r²SCAN gives monoclinic Y₅Se (space group Cm) a Fermi-level DOS projected onto Y 4d orbitals (per eV per Y atom) of 0.68 and a Fermi-level DOS projected onto Se 4p orbitals (per eV per Se atom) of 0.049.

r²SCAN gives Nb3Ru5B2 (space group P4/mbm) a Fermi-level DOS projected onto Nb 4d orbitals (per eV per Nb atom) of 0.32, a Fermi-level DOS projected onto Ru 4d orbitals (per eV per Ru atom) of 0.16 and a Fermi-level DOS projected onto B 2p orbitals (per eV per B atom) of 0.039.

r²SCAN predicts that tetragonal Au₃Cd (space group I4/mmm) has a Fermi-level DOS projected onto Au 5d orbitals (per eV per Au atom) of 0.063 and a Fermi-level DOS projected onto Cd 4d orbitals (per eV per Cd atom) of 0.005.

r²SCAN gives orthorhombic YNiGa₄ (space group Cmcm) a Fermi-level DOS projected onto Y 4d orbitals (per eV per Y atom) of 0.43, a Fermi-level DOS projected onto Ni 3d orbitals (per eV per Ni atom) of 0.30, a Fermi-level DOS projected onto Ga 4s orbitals (per eV per Ga atom) of 0.048 and a Fermi-level DOS projected onto Ga 4p orbitals (per eV per Ga atom) of 0.20.

r²SCAN gives cubic Sc₄As₃ (space group I-43d) a Fermi-level DOS projected onto Sc 3d orbitals (per eV per Sc atom) of 0.98, a Fermi-level DOS projected onto As 4s orbitals (per eV per As atom) of 0.005 and a Fermi-level DOS projected onto As 4p orbitals (per eV per As atom) of 0.060.

r²SCAN predicts that tetragonal La₄Co₂Pd (space group I-42d) has a Fermi-level DOS projected onto La 5d orbitals (per eV per La atom) of 0.30, a Fermi-level DOS projected onto La 4f orbitals (per eV per La atom) of 0.036, a Fermi-level DOS projected onto Co 3d orbitals (per eV per Co atom) of 0.17 and a Fermi-level DOS projected onto Pd 4d orbitals (per eV per Pd atom) of 0.048.

r²SCAN predicts that monoclinic Mg₃Pt₂Zn₂ (space group C2/m) has a Fermi-level DOS projected onto Pt 5d orbitals (per eV per Pt atom) of 0.19 and a Fermi-level DOS projected onto Zn 3d orbitals (per eV per Zn atom) of 0.007.

r²SCAN gives ScCoGe (space group Pnma) a Fermi-level DOS projected onto Sc 3d orbitals (per eV per Sc atom) of 0.30, a Fermi-level DOS projected onto Co 3d orbitals (per eV per Co atom) of 0.36, a Fermi-level DOS projected onto Ge 4s orbitals (per eV per Ge atom) of 0.010 and a Fermi-level DOS projected onto Ge 4p orbitals (per eV per Ge atom) of 0.14.

r²SCAN predicts that tetragonal SrMg₂ZnSi (space group I4mm) has a Fermi-level DOS projected onto Sr 4d orbitals (per eV per Sr atom) of 0.42, a Fermi-level DOS projected onto Zn 3d orbitals (per eV per Zn atom) of 0.005 and a Fermi-level DOS projected onto Si 3p orbitals (per eV per Si atom) of 0.29.

r²SCAN gives Sc2PtAu (space group Fm-3m) a Fermi-level DOS projected onto Sc 3d orbitals (per eV per Sc atom) of 0.66, a Fermi-level DOS projected onto Pt 5d orbitals (per eV per Pt atom) of 0.24 and a Fermi-level DOS projected onto Au 5d orbitals (per eV per Au atom) of 0.11.

r²SCAN predicts that GdEr4Al15 (space group R-3m) has a Fermi-level DOS projected onto Gd 5d orbitals (per eV per Gd atom) of 0.36, a Fermi-level DOS projected onto Gd 4f orbitals (per eV per Gd atom) of 0.038, a Fermi-level DOS projected onto Er 5d orbitals (per eV per Er atom) of 0.41 and a Fermi-level DOS projected onto Al 3p orbitals (per eV per Al atom) of 0.17.

r²SCAN predicts that tetragonal Sc₃Pd₁₂Cu (space group P4/mmm) has a Fermi-level DOS projected onto Sc 3d orbitals (per eV per Sc atom) of 0.50, a Fermi-level DOS projected onto Pd 4d orbitals (per eV per Pd atom) of 0.72 and a Fermi-level DOS projected onto Cu 3d orbitals (per eV per Cu atom) of 0.40.

r²SCAN predicts that monoclinic Ta₃₂N₃ (space group P2/m) has a Fermi-level DOS projected onto Ta 5d orbitals (per eV per Ta atom) of 0.81 and a Fermi-level DOS projected onto N 2p orbitals (per eV per N atom) of 0.080.

r²SCAN gives monoclinic VCr₂Pd₈ (space group C2/m) a Fermi-level DOS projected onto V 3d orbitals (per eV per V atom) of 1.88, a Fermi-level DOS projected onto Cr 3d orbitals (per eV per Cr atom) of 1.13 and a Fermi-level DOS projected onto Pd 4d orbitals (per eV per Pd atom) of 0.52.

r²SCAN gives Fe2Rh3 (space group P-3m1) a Fermi-level DOS projected onto Fe 3d orbitals (per eV per Fe atom) of 0.58 and a Fermi-level DOS projected onto Rh 4d orbitals (per eV per Rh atom) of 0.80.

r²SCAN predicts that LaNiSb (space group I41md) has a Fermi-level DOS projected onto La 5d orbitals (per eV per La atom) of 0.74, a Fermi-level DOS projected onto La 4f orbitals (per eV per La atom) of 0.061, a Fermi-level DOS projected onto Ni 3d orbitals (per eV per Ni atom) of 0.39, a Fermi-level DOS projected onto Sb 5s orbitals (per eV per Sb atom) of 0.007 and a Fermi-level DOS projected onto Sb 5p orbitals (per eV per Sb atom) of 0.21.